First-principles data

| formula | symmetry | case | method | reflectance R at λ = 589 nm [%] | n(589 nm) | k (589 nm) | n(193 nm) | k (193 nm) |
|---|---|---|---|---|---|---|---|---|
| Th2CuAgAsPO2 | Pm | (2+2) SL | DFT (r2SCAN) | 43.68 | 4.588 | 1.167 | 2.118 | 1.621 |
| TaZn2Tl | P4/mmm | - | DFT (r2SCAN) | 50.69 | 4.174 | 2.662 | 1.415 | 3.076 |
| Ti6CoNi | P-6m2 | - | DFT-PBEsol | 56.99 | 3.812 | 3.506 | 0.894 | 1.990 |
| Cd3SbBr3 | Pm-3m | -1.2% biaxial strain in the (111) plane | DFT-PBEsol | 29.47 | 2.878 | 1.133 | 1.429 | 1.233 |